Computed values

Formula  Space group  Theory  Mean Bader basin volume (K) [Å³]  Mean Bader basin volume (Ag) [Å³]  Mean Bader basin volume (Al) [Å³]  Mean Bader basin volume (Cl) [Å³]
KAgAl₂Cl₈  R3̄  r2SCAN+rVV10  23.3  19.5  4.5  31.6